Calculated properties

| formula | space group | theory | result |
|---|---|---|---|
| Cu2Hf4S | No. 12 | r²SCAN | elastic constant (C11) 170 GPa; elastic constant (C12) 125 GPa; elastic constant (C13) 107 GPa; elastic constant (C22) 206 GPa; elastic constant (C23) 97.2 GPa; elastic constant (C33) 233 GPa |
| Pt2MnCr | No. 47 | r²SCAN | elastic constant (C44) 128 GPa; elastic constant (C55) 76.4 GPa; elastic constant (C66) 127 GPa |
| PdAgO2 | No. 47 | r²SCAN | elastic constant (C11) 236 GPa; elastic constant (C12) 67.9 GPa; elastic constant (C13) 110 GPa; elastic constant (C22) 172 GPa; elastic constant (C23) 129 GPa; elastic constant (C33) 248 GPa |
| C15H12F2O2 | No. 2 | r2SCAN+rVV10 | elastic constant (C11) 17.6 GPa; elastic constant (C12) 5.4 GPa; elastic constant (C13) 11.0 GPa; elastic constant (C22) 29.4 GPa; elastic constant (C23) 6.5 GPa; elastic constant (C33) 27.2 GPa |
| GaInAgZr | No. 47 | r²SCAN | elastic constant (C44) 60.8 GPa; elastic constant (C55) 55.9 GPa; elastic constant (C66) 67.1 GPa |
| ZrLaBaN3 | No. 11 | r²SCAN | elastic constant (C44) 57.1 GPa; elastic constant (C55) 49.1 GPa; elastic constant (C66) 43.3 GPa; elastic constant (C15) -1.8 GPa; elastic constant (C25) 3.3 GPa; elastic constant (C35) 8.1 GPa |
| C12H11NO2S | No. 2 | r2SCAN+rVV10 | elastic constant (C45) 0.0 GPa; elastic constant (C46) 1.5 GPa; elastic constant (C56) -1.5 GPa |
| Pd2MgLaP2 | No. 164 | r²SCAN | elastic constant (C11) 208 GPa; elastic constant (C12) 111 GPa; elastic constant (C13) 65.4 GPa; elastic constant (C33) 85.1 GPa; elastic constant (C44) 29.4 GPa; elastic constant (C14) 26.1 GPa |
| MnInF4 | P-1 | r2SCAN+U | elastic constant (C11) 152 GPa; elastic constant (C12) 85.6 GPa; elastic constant (C13) 69.1 GPa; elastic constant (C22) 138 GPa; elastic constant (C23) 77.4 GPa; elastic constant (C33) 134 GPa |
| TiZr2 | No. 63 | r²SCAN | elastic constant (C44) 43.3 GPa; elastic constant (C55) 40.9 GPa; elastic constant (C66) 44.3 GPa |
| CrYBaO4 | No. 62 | r2SCAN+U | elastic constant (C44) 77.2 GPa; elastic constant (C55) 70.5 GPa; elastic constant (C66) 68.6 GPa |
| SrPdGa3 | I4mm | r²SCAN | elastic constant (C11) 118 GPa; elastic constant (C12) 27.5 GPa; elastic constant (C13) 60.6 GPa; elastic constant (C33) 118 GPa; elastic constant (C44) 34.8 GPa; elastic constant (C66) 26.3 GPa |
| In9Ag2Sr3 | No. 71 | r²SCAN | elastic constant (C44) 33.8 GPa; elastic constant (C55) 21.9 GPa; elastic constant (C66) 35.3 GPa |
| C6H4CuN5 | No. 2 | r2SCAN+rVV10 | elastic constant (C44) 16.4 GPa; elastic constant (C55) 12.7 GPa; elastic constant (C66) 14.8 GPa; elastic constant (C14) 1.3 GPa; elastic constant (C15) -3.7 GPa; elastic constant (C16) -1.9 GPa |
| Ga2Cu2PtNi2 | No. 12 | r²SCAN | elastic constant (C11) 263 GPa; elastic constant (C12) 156 GPa; elastic constant (C13) 137 GPa; elastic constant (C22) 226 GPa; elastic constant (C23) 155 GPa; elastic constant (C33) 221 GPa |
| BaCu4TiO17P4 | No. 90 | r²SCAN | elastic constant (C11) 178 GPa; elastic constant (C12) 21.5 GPa; elastic constant (C13) 52.0 GPa; elastic constant (C33) 114 GPa; elastic constant (C44) 25.2 GPa; elastic constant (C66) 50.5 GPa |